crystal & symmetry & case & theory & remark & result & expt. \\
\hline
Ba$_2$PdPt & P2$_1$/m & - & r²SCAN & - & C$_{46}$ -1.0 GPa & - \\
C$_9$H$_5$Cl$_2$NO & P2/c & - & HSE & - & calculated bandgap 3.0 eV & - \\
InBPAs & Pmm2 & - & r²SCAN & - & formation enthalpy 0.0 eV atom⁻¹ & - \\
KLi$_2$AsS$_4$ & I-42m & - & r2SCAN shifted to the HSE06 gap & - & RI at 589 nm (polarization ⊥ c) 2.16; index of refraction along c at a wavelength of 589 nm 2.12 & - \\
La$_2$ScPt$_4$Ga$_3$ & P-4m2 & - & r²SCAN & - & plasma frequency ω$_p$ 3.36 eV; RMS Fermi velocity 3.64 ×10⁵ m/s; ρ$_0$ × λ 17.4 ×10⁻¹⁶ Ω m²; minimum unscreened plasma frequency 2.15 eV; highest plasma frequency ω$_p$ in any direction 3.83 eV; electrical resistivity times electron mean free path (ρ·λ) for transport along the best axis 13.2 ×10⁻¹⁶ Ω m² & - \\
BiTa$_7$O$_{19}$ & P-6c2 & Cl-on-O substitution (Cl$_{O}$), 12l Wyckoff site, x = 0.1, y = 0.38, z = 0.06, chemical potential limit most favouring the defect & r2SCAN with HSE06 band edges & further charges may be stable & formation energy (charge +1, Fermi level at VBM) -1.88 eV & - \\
1L-ZrSe$_3$/1L-PtTe$_2$ & - & - & r2SCAN+rVV10 with HSE06 band edges & unreliable, as it has next to no gap & conduction band lineup (top layer measured from the bottom layer) -0.505 eV & - \\
Al₇Au₃Ce & R3̄c & - & r²SCAN & - & Ce-5d N(E$_F$) per eV per Ce atom 0.29; Ce-4f N(E$_F$) per eV per Ce atom 1.09; Au-5d N(E$_F$) per eV per Au atom 0.034; Al-3p N(E$_F$) per eV per Al atom 0.14 & - \\
PrRhC$_2$ & Amm2 & - & r²SCAN & - & reflectance at 450 nm 36 %; reflectance at 550 nm 41 %; reflectance at 633 nm 45 %; reflectance at 650 nm 46 % & - \\
Rh₆USi₄ & P6̄m2 & - & r²SCAN & - & small-sphere absorption in water over the 400–700 nm range 13 μm²/μm³; small-sphere absorption in water over the 700–1350 nm range 4.2 μm²/μm³ & - \\
SrVGe3 & P63/mmc & - & r²SCAN & The state that began with all its spins parallel has lost its moments, and lies 6.0 meV per spin above this order in r2SCAN, which is far less than parallel spins do in the model. So its spins don't follow the model, and none of these values can be relied on & θ$_{CW}$ -270 K & - \\
LaIrZn & P-6m2 & +2.4% uniaxial deformation along [1-100], cell otherwise fixed & HSE & - & density of states within about 0.2 eV of the Fermi energy 0.417 states/eV per atom; avg. Fermi velocity v$_F$ 5.009 10⁵ m/s; strain energy E$_s$ 4.806 meV atom⁻¹; axial stress under uniaxial loading (tensile positive) 2.679 GPa & - \\
Sc$_2$HfPt$_9$ & P4/mmm & neutral Pt vacancy (V$_{Pt}$) (site 4 of 4), 24-atom supercell, referenced to the pure elements & r²SCAN & - & formation enthalpy 2.0 eV & - \\
ZrGe$_2$O$_6$ & P-31m & - & r²SCAN & - & single-axis rms displacement u$_{rms}$ (Zr, 298 K) 0.057 Å; single-axis rms displacement u$_{rms}$ (Ge, 298 K) 0.053 Å; single-axis rms displacement u$_{rms}$ (O, 298 K) 0.065 Å & - \\
BaSnS$_3$ & Pnma & - & r2SCAN+rVV10 and r2SCAN & - & vibrational frequency with the highest IR intensity 167 cm-1; highest infrared intensity among the vibrational modes 669 km/mol; total IR intensity 2173 km/mol; highest polar LO phonon frequency 340 cm-1 & - \\
CaAl$_2$SiS$_6$ & Cmce & - & GGA-PBEsol & - & calculated E$_g$^dir 2.99 eV & - \\
FeSi$_4$P$_4$ & P1 & P vacancy (V$_{P}$), 1a site at (0.76, 0.64, 0.56) & r2SCAN with HSE06 band edges & further charges may be stable & ZPL position for hole capture by a center of charge 0 1.29 eV; lattice relaxation energy for hole capture by the 0 charge state 0.21 eV; avg. phonon energy (h⁺ capture at q = 0) 34 meV; lower-bound Huang-Rhys factor for capture of a hole by the defect with charge 0 6.1; classical barrier ΔE$_b$ for non-radiative hole capture in the 0 charge state 1.42 eV; emission peak energy for radiative hole capture in charge state 0 1.08 eV & - \\
film of PbSe(100) [Fm-3m] on Ca$_2$AsI(10-14) [R-3m], lattice match 2 & - & - & r2SCAN+rVV10 & - & work per unit area to separate the interface into two free surfaces 0.973 J m-2; shortest distance across the interface 2.85 Å; interfacial dipole shift 0.617 eV & - \\
CuInS$_2$ (copper indium sulfide) & R3m & - & HSE & - & calculated bandgap 1.1 eV & CuInS2 (tetragonal, I-42d): band gap = 1.5 eV (direct) \\
YRh$_4$B$_4$ & P4$_2$/n & - & r²SCAN & - & electric field gradient V$_{zz}$ at Y 7.82 ×10²¹ V/m²; EFG asymmetry (Y) 0.00; electric field gradient V$_{zz}$ at Rh 4.07 ×10²¹ V/m²; EFG asymmetry (Rh) 0.64; electric field gradient V$_{zz}$ at B 1.26 ×10²¹ V/m²; EFG asymmetry (B) 0.60 & - \\
K$_2$BaCr$_2$O$_8$ & R-3m & - & r²SCAN & - & E(VB) − E(VB−1) 0.06 eV & - \\
Na$_3$Al(SO$_4$)$_3$ & R-3 & - & r2SCAN with spin–orbit coupling & - & hole-band spin splitting 0.00 meV; spin-splitting parameter α of the valence band 0.00 eV Å; SOC-induced conduction-band spin splitting 0.00 meV; spin-splitting coefficient α$_{CB}$ 0.00 eV Å & - \\
Pr3Si2O8Cl & C2/c & - & r²SCAN & - & mean Bader atomic volume of praseodymium 17.0 Å3; mean Bader atomic volume of silicon 2.7 Å3; mean Bader atomic volume of oxygen 14.5 Å3; mean Bader atomic volume of chlorine 29.3 Å3 & - \\
ordered Cd$_{0.5}$Zn$_{0.5}$Te & Cm & native Te interstitial (Te$_{i}$), growth conditions giving the lowest defect formation energy & r2SCAN+rVV10 with HSE06 band edges & - & formation energy (charge +2, Fermi level at VBM) 1.47 eV; formation energy (charge +1, Fermi level at VBM) 0.92 eV; formation energy (charge 0, Fermi level at VBM) 1.27 eV; formation energy (charge -1, Fermi level at VBM) 3.80 eV; formation energy (charge -2, Fermi level at VBM) 5.43 eV & - \\
BiSbS$_3$ & Pnma & diffusion of interstitial S, path: the easiest & r2SCAN+rVV10 on a learned potential's paths & - & migration energy 0.63 eV & - \\
CrB2 & R-3m & double counting: fixed, bands: r2scan, kelvin: 600 & r2SCAN+DMFT at 600 K with a fixed double counting & - & magnetic-ion PDOS normalized to the total DOS at the poorer DMFT gap edge (0 when the gap is absent or determined by a wide band) 0.00 % & - \\
Ca$_3$SbP & Pnma & - & r2SCAN and r2SCAN+rVV10 & - & highest polar LO phonon frequency 345 cm-1 & - \\
LiBrF$_4$ & C2/c & - & r2SCAN shifted to the HSE06 gap & - & refractive index extrapolated to infinite wavelength 1.66; ε$_∞$ 2.75; refractive index at a wavelength of 589 nm 1.69; Δn (long-wavelength limit) 0.233; birefringence value (Δn) at λ = 589 nm 0.250; constringence 33 & - \\
Sr2Ag2BiSb & P-6m2 & - & r2SCAN+rVV10 & - & L* (CIELAB colour) 78; a* coordinate in CIELAB color space -6; CIELAB yellow-blue coordinate b* -2; CIELAB chroma 6 & - \\
Na$_3$NdPm$_2$Te$_6$ & C2/m & - & r2SCAN+rVV10 & - & electron effective mass 0.44 m_e & - \\
GaTaO$_4$ (gallium tantalate) & I4$_1$md & - & PET-OMAD-S (machine-learned potential) & - & min. optical phonon freq. at Γ (imag. as negative) 73.97 cm-1; directionally averaged lattice thermal conductivity κ$_L$ at 300 K 7.436 W/mK; lattice thermal conductivity κ$_⊥$ (normal to c) at 300 K 7.030 W/mK; lattice thermal conductivity κ$_L$ along c at 300 K 8.249 W/mK; lattice thermal conductivity (κ$_{xx}$ + κ$_{yy}$ + κ$_{zz}$)/3 at 300 K with one isotope per element 7.450 W/mK & - \\
4H-silicon carbide & - & N–H complex (N$_{C}$–H$_{i}$) & HSE & shallow levels aren't counted & highest stable charge state q$_{max}$ 2 e; min. stable charge state 0 e & - \\